stannite-type CZGS
functional: PBEsol
conventional cell volume: 290.8 Å³
number of formula units Z: 2

Li5S3 (space group I4/mmm)
functional: r²SCAN
unit cell volume: 529.9 Å³
number of formula units Z: 4

SrSn3 (space group No. 166)
functional: PBEsol
volume of the conventional unit cell (hexagonal axes): 1340 Å³
number of atoms in the cell: 48
volume per atom: 27.91 Å³

BaHfAs2 (space group No. 194)
functional: optB88-vdW
unit cell volume (8 atoms): 216.0 Å³

NiAu2Ag3Pd6In3 (space group No. 8)
functional: r²SCAN
unit-cell volume: 508.9 Å³
number of atoms in the cell: 30

nickel dibromide (space group No. 166)
functional: rev-vdW-DF2
cell volume (hexagonal axes, Z = 3): 208.8 Å³

YHfZn2 (space group No. 123)
functional: r²SCAN+SOC
conventional cell volume: 79.46 Å³
number of formula units Z: 1

Ba2MgMoO6 (space group No. 225)
functional: PBE
unit cell volume: 542.8 Å³
number of formula units Z: 4

Pt2AuCd3 (space group No. 123)
functional: r²SCAN
unit-cell volume: 105.6 Å³
number of atoms in the cell: 6

α-pentatantalum trisilicide (space group No. 140)
functional: PET-OMat-S (machine-learned potential)
unit cell volume (Z = 4): 513.0 Å³
volume per atom: 16.03 Å³

Ti2SiGe (space group No. 26)
functional: PBEsol
cell volume V: 120.7 Å³
number of atoms in the cell: 8

Cd2Sn2STe3 (space group No. 99)
functional: LAK
cell volume V: 255.9 Å³
number of atoms in the cell: 8

MnP-type PdSi (space group Pnma)
functional: PET-OMat-S (machine-learned potential)
unit cell volume (8 atoms): 120.4 Å³

Ta2NbCN2 (space group No. 6)
functional: r²SCAN
cell volume: 70.22 Å³
number of formula units Z: 1

PbSi5 (space group No. 12)
functional: ωB97X
unit-cell volume (24 atoms): 522.7 Å³

selenium (space group No. 67)
functional: r²SCAN+D3(BJ)
volume of the conventional unit cell (8 atoms): 237.3 Å³

SnCdHgZnS4 (space group No. 6)
functional: r²SCAN
unit cell volume (8 atoms): 212.5 Å³

KRbRuO2Cl4 (space group No. 119)
functional: vdW-DF-cx
unit-cell volume: 437.9 Å³
number of atoms in the cell: 18

lead tetrafluoride (space group No. 217)
functional: HSE06+D3
remark: doubtful: two programs disagree under rev-vdW-DF2
volume of the conventional unit cell: 144.8 Å³
number of atoms in the cell: 10
volume per atom: 14.48 Å³

Mn2Al5Cd7 (space group No. 5)
functional: PBEsol
cell volume (Z = 2): 501.0 Å³

ZrTi5N6 (space group C2/m)
functional: GFN1-xTB (tight binding)
volume of the conventional unit cell (24 atoms): 221.9 Å³

alpha-arsenic
functional: LDA
unit cell volume (hexagonal axes): 123.1 Å³
number of atoms in the cell: 6
volume per atom: 20.52 Å³

In8AlGaP6Sb4 (space group No. 5)
functional: HSE06
unit cell volume: 1120 Å³
number of formula units Z: 2

Eu2VO4 (space group No. 12)
functional: r²SCAN+U
volume of the conventional unit cell: 180.7 Å³
number of formula units Z: 2
volume per atom: 12.91 Å³

NaSr2SbTe (space group P4/nmm)
functional: r²SCAN+rVV10
cell volume V (Z = 2): 339.8 Å³
volume per atom: 33.98 Å³

GaBr2Cl (space group No. 1)
functional: rVV10
unit cell volume (Z = 2): 213.6 Å³

In2AlGaO6 (space group Cm)
functional: PET-OMAD-S (machine-learned potential)
volume of the conventional unit cell: 228.1 Å³
number of formula units Z: 2

Mg2PtGa3 (space group No. 194)
functional: r²SCAN
conventional cell volume (12 atoms): 199.8 Å³

HoBiI6 (space group C2)
functional: r²SCAN+rVV10
unit-cell volume (16 atoms): 682.7 Å³

CsCuO2 (space group No. 148)
functional: r²SCAN+U
conventional cell volume (hexagonal axes): 1458 Å³
number of formula units Z: 18

CsNaOsO4 (space group No. 82)
functional: HSE06
unit cell volume (Z = 2): 336.0 Å³
volume per atom: 24.00 Å³

InGa4Sb5 (space group No. 44)
functional: PBEsol
cell volume V (20 atoms): 592.6 Å³